Q: What does RPBE against the same mixture relaxed again give for Ca<sub>2</sub>Si<sub>3</sub>S in R-3m, rhombohedral (compare: mixture)?
A: The energy above the competing-phase mixture (RPBE) is 25 meV/atom.